[r2SCAN] monoclinic Al4 Pd1 Rh1 (space group C2/m): 400–700 nm absorption cross section per volume of a sphere in water in the small-particle limit = 11 μm²/μm³, 700–1350 nm absorption cross section per volume of a sphere in water in the small-particle limit = 4.2 μm²/μm³
[r2SCAN] triclinic Ag2 Cu2 Pd5 (space group P-1): 400–700 nm absorption cross section per volume of a sphere in water in the small-particle limit = 20 μm²/μm³, 700–1350 nm absorption cross section per volume of a sphere in water in the small-particle limit = 4.5 μm²/μm³
[r2SCAN] rhombohedral Au2 La1 Mg2 Sn2 (space group R-3m): 400–700 nm absorption cross section per volume of a sphere in water in the small-particle limit = 11 μm²/μm³, 700–1350 nm absorption cross section per volume of a sphere in water in the small-particle limit = 5.4 μm²/μm³
[r2SCAN] tetragonal Cu1 Pd9 Zr2 (space group P4/mmm): 400–700 nm absorption cross section per volume of a sphere in water in the small-particle limit = 9.7 μm²/μm³, 700–1350 nm absorption cross section per volume of a sphere in water in the small-particle limit = 4.4 μm²/μm³
[r2SCAN] tetragonal Ag2 Sr1 Zn2 (space group I4/mmm): 400–700 nm absorption cross section per volume of a sphere in water in the small-particle limit = 24 μm²/μm³, 700–1350 nm absorption cross section per volume of a sphere in water in the small-particle limit = 3.3 μm²/μm³
[r2SCAN+rVV10] monoclinic H2 Se2 Ti1 (space group C2/m): 400–700 nm absorption cross section per volume of a sphere in water in the small-particle limit = 17 μm²/μm³, 700–1350 nm absorption cross section per volume of a sphere in water in the small-particle limit = 3.9 μm²/μm³
[r2SCAN] orthorhombic Co1 Ga2 In1 (space group Cmcm): 400–700 nm absorption cross section per volume of a sphere in water in the small-particle limit = 7.5 μm²/μm³, 700–1350 nm absorption cross section per volume of a sphere in water in the small-particle limit = 4.4 μm²/μm³
[r2SCAN+rVV10] monoclinic Na6 Sb4 Tl1 (space group C2/c): 400–700 nm absorption cross section per volume of a sphere in water in the small-particle limit = 18 μm²/μm³, 700–1350 nm absorption cross section per volume of a sphere in water in the small-particle limit = 5.9 μm²/μm³
[r2SCAN] rhombohedral Ag2 Ga1 Mg4 (space group R-3m): 400–700 nm absorption cross section per volume of a sphere in water in the small-particle limit = 11 μm²/μm³, 700–1350 nm absorption cross section per volume of a sphere in water in the small-particle limit = 3.1 μm²/μm³
[r2SCAN] LaGaSi (space group P3m1): 400–700 nm absorption cross section per volume of a sphere in water in the small-particle limit = 15 μm²/μm³, 700–1350 nm absorption cross section per volume of a sphere in water in the small-particle limit = 5.6 μm²/μm³
[r2SCAN] La2RhGe2 (space group C2/m): 400–700 nm absorption cross section per volume of a sphere in water in the small-particle limit = 16 μm²/μm³, 700–1350 nm absorption cross section per volume of a sphere in water in the small-particle limit = 6.1 μm²/μm³
[r2SCAN] tetragonal Hf8 Pd3 Rh1 (space group P4/mmm): 400–700 nm absorption cross section per volume of a sphere in water in the small-particle limit = 14 μm²/μm³, 700–1350 nm absorption cross section per volume of a sphere in water in the small-particle limit = 5.2 μm²/μm³
[r2SCAN] orthorhombic Ca3 La1 Pt2 (space group Pmc2_1): 400–700 nm absorption cross section per volume of a sphere in water in the small-particle limit = 31 μm²/μm³, 700–1350 nm absorption cross section per volume of a sphere in water in the small-particle limit = 6.1 μm²/μm³
[r2SCAN] tetragonal Au3 Ru1 Y4 (space group P4/mmm): 400–700 nm absorption cross section per volume of a sphere in water in the small-particle limit = 26 μm²/μm³, 700–1350 nm absorption cross section per volume of a sphere in water in the small-particle limit = 7.6 μm²/μm³
[r2SCAN] tetragonal Cu3 Mg2 Sc1 (space group P4/mmm): 400–700 nm absorption cross section per volume of a sphere in water in the small-particle limit = 27 μm²/μm³, 700–1350 nm absorption cross section per volume of a sphere in water in the small-particle limit = 3.6 μm²/μm³
[r2SCAN] orthorhombic Fe6 Ni1 Pt1 (space group Cmmm): 400–700 nm absorption cross section per volume of a sphere in water in the small-particle limit = 17 μm²/μm³, 700–1350 nm absorption cross section per volume of a sphere in water in the small-particle limit = 4.6 μm²/μm³
[r2SCAN] orthorhombic Ag5 Y6 (space group Immm): 400–700 nm absorption cross section per volume of a sphere in water in the small-particle limit = 34 μm²/μm³, 700–1350 nm absorption cross section per volume of a sphere in water in the small-particle limit = 7.4 μm²/μm³
[r2SCAN] cubic Al12 La4 Ni1 (space group Im-3m): 400–700 nm absorption cross section per volume of a sphere in water in the small-particle limit = 11 μm²/μm³, 700–1350 nm absorption cross section per volume of a sphere in water in the small-particle limit = 4.2 μm²/μm³
[r2SCAN] orthorhombic ordered Nb3In0.75Ga0.25 (space group Pmmm): 400–700 nm absorption cross section per volume of a sphere in water in the small-particle limit = 11 μm²/μm³, 700–1350 nm absorption cross section per volume of a sphere in water in the small-particle limit = 4.6 μm²/μm³
[r2SCAN] tetragonal Ga2 Hf2 Y1 (space group P4/mbm): 400–700 nm absorption cross section per volume of a sphere in water in the small-particle limit = 19 μm²/μm³, 700–1350 nm absorption cross section per volume of a sphere in water in the small-particle limit = 7.0 μm²/μm³
[r2SCAN] SrCu6Sn2 (space group P4/mmm): 400–700 nm absorption cross section per volume of a sphere in water in the small-particle limit = 22 μm²/μm³, 700–1350 nm absorption cross section per volume of a sphere in water in the small-particle limit = 6.2 μm²/μm³
[r2SCAN+rVV10] orthorhombic Sc1 Se1 (space group Cmcm): 400–700 nm absorption cross section per volume of a sphere in water in the small-particle limit = 23 μm²/μm³, 700–1350 nm absorption cross section per volume of a sphere in water in the small-particle limit = 8.1 μm²/μm³
[r2SCAN] ScZrPd2Zn2 (space group P-3m1): 400–700 nm absorption cross section per volume of a sphere in water in the small-particle limit = 19 μm²/μm³, 700–1350 nm absorption cross section per volume of a sphere in water in the small-particle limit = 5.7 μm²/μm³
[r2SCAN] tetragonal Mg1 Pt9 Zn2 (space group P4/mmm): 400–700 nm absorption cross section per volume of a sphere in water in the small-particle limit = 14 μm²/μm³, 700–1350 nm absorption cross section per volume of a sphere in water in the small-particle limit = 3.8 μm²/μm³
[r2SCAN] SmZn2 (space group Imma): 400–700 nm absorption cross section per volume of a sphere in water in the small-particle limit = 22 μm²/μm³, 700–1350 nm absorption cross section per volume of a sphere in water in the small-particle limit = 5.9 μm²/μm³
[r2SCAN] rhombohedral Sc2 Se1 Si1 (space group R-3m): 400–700 nm absorption cross section per volume of a sphere in water in the small-particle limit = 17 μm²/μm³, 700–1350 nm absorption cross section per volume of a sphere in water in the small-particle limit = 5.9 μm²/μm³
[r2SCAN] Pd5PtCu6 (space group Cmmm): 400–700 nm absorption cross section per volume of a sphere in water in the small-particle limit = 19 μm²/μm³, 700–1350 nm absorption cross section per volume of a sphere in water in the small-particle limit = 5.5 μm²/μm³
[r2SCAN] orthorhombic Au6 Ca5 La1 (space group Cmmm): 400–700 nm absorption cross section per volume of a sphere in water in the small-particle limit = 37 μm²/μm³, 700–1350 nm absorption cross section per volume of a sphere in water in the small-particle limit = 5.3 μm²/μm³
[r2SCAN+rVV10] monoclinic S4 Sb1 Ti1 (space group P2/m): 400–700 nm absorption cross section per volume of a sphere in water in the small-particle limit = 12 μm²/μm³, 700–1350 nm absorption cross section per volume of a sphere in water in the small-particle limit = 5.1 μm²/μm³
[r2SCAN+rVV10] BaIn3Bi (space group I4mm): 400–700 nm absorption cross section per volume of a sphere in water in the small-particle limit = 13 μm²/μm³, 700–1350 nm absorption cross section per volume of a sphere in water in the small-particle limit = 4.5 μm²/μm³
[r2SCAN] Nb4SiC2 (space group Cmcm): 400–700 nm absorption cross section per volume of a sphere in water in the small-particle limit = 13 μm²/μm³, 700–1350 nm absorption cross section per volume of a sphere in water in the small-particle limit = 4.1 μm²/μm³
[r2SCAN] cubic Bi1 Zr7 (space group Fm-3m): 400–700 nm absorption cross section per volume of a sphere in water in the small-particle limit = 14 μm²/μm³, 700–1350 nm absorption cross section per volume of a sphere in water in the small-particle limit = 5.7 μm²/μm³